Calculated properties

With HSE, we obtain for Zn at the Ga position (Zn_Ga) in Sc6Ga2N (Fm-3m, no. 225) (site fraction 1/8) a N(E) within ~0.4 eV of EF of 0.683 states/eV per atom. Calculations on Mg2AgH5 (Cmcm, no. 63) with r²SCAN yield an average volume per atom of 10.8 Å^3/atom.